Calculated properties

LiZnPO<sub>4</sub>·H<sub>2</sub>O [Pna2<sub>1</sub>] was studied in DFT-r2SCAN, where its static dielectric constant equals 5.
K<sub>2</sub>ThSnSe<sub>3</sub>S [Pm] was studied in DFT-PBEsol, where its static dielectric constant equals 19.
CdInGaSe2Te2 [C2] was studied in r²SCAN+D3(BJ), where its static dielectric constant equals 11.
SrZnAsF [P4/nmm] was studied in DFT-r2SCAN, where its static dielectric constant equals 16.
Within DFT-r2SCAN, tetragonal scheelite BiVO4 [I41/a] is found to have a static dielectric constant of 75. When BiVO4 (monoclinic scheelite) is measured, the static permittivity is 68 (ceramic, at microwave frequency).
LiPa3O8 [Pm-3m] was studied in DFT-HSE06, where its static dielectric constant equals 36.
Mg2ZnCrN4 [I-42m] was studied in DFT-r2SCAN, where its static dielectric constant equals 14.
Within DFT-r2SCAN, MgZn<sub>2</sub>P<sub>2</sub> [P-3m1] is found to have a static dielectric constant of 26.
Within PBEsol+U, Lu2Ru2O7 [Fd-3m] is found to have a static dielectric constant of 22.
Within DFT-r2SCAN, ZnO [P3m1] is found to have a static dielectric constant of 9. Experimentally, ZnO (P63mc) has a static permittivity of 8.75.
BaCaGe [Pnma] was studied in DFT-r2SCAN, where its static dielectric constant equals 30.
ScSi<sub>2</sub>NbO<sub>8</sub> [I-4m2] was studied in DFT-PBEsol, where its static dielectric constant equals 15.
Within DFT-PBEsol, Na<sub>2</sub>Li<sub>2</sub>SnO<sub>4</sub> [C2/m] is found to have a static dielectric constant of 8.
MgCrF<sub>6</sub> [R-3] was studied in PBEsol+U, where its static dielectric constant equals 6.
SrGeN<sub>2</sub> [I-42d] was studied in DFT-r2SCAN, where its static dielectric constant equals 14.
Within r²SCAN+U+rVV10 and HSE06, NiMn2O8 [P-3] is found to have a static dielectric constant of 6.
Within DFT-r2SCAN, InGa<sub>2</sub>P<sub>3</sub> [Cmc2<sub>1</sub>] (+2.4% biaxial strain in the (100) plane) (remark: doubtful) is found to have a static dielectric constant of 12.
CaYAgTe3 [Cmcm] was studied in DFT-PBEsol (remark: doubtful), where its static dielectric constant equals 21.
ilmenite-type NaNbO<sub>3</sub> [R-3] was studied in DFT-r2SCAN, where its static dielectric constant equals 14. In the lab, NaNbO3 (Pbcm) shows a static permittivity of 260 (298 K, at 1 kHz).
BaAu<sub>2</sub>SnS<sub>4</sub> [I222] was studied in DFT-PBEsol (remark: doubtful), where its static dielectric constant equals 14.
BaGe2P2 [P42mc] was studied in DFT-r2SCAN, where its static dielectric constant equals 18.
Within r²SCAN+U and HSE06, NiTa<sub>2</sub>O<sub>6</sub> [P321] is found to have a static dielectric constant of 35. Measurements on NiTa2O6 (P42/mnm) find a static permittivity of 25 (ceramic, microwave frequency).
Within DFT-PBEsol, MgAgCl<sub>3</sub> [R-3] is found to have a static dielectric constant of 9.
Within r²SCAN+U and HSE06, orthorhombic SmVO<sub>3</sub> is found to have a static dielectric constant of 19.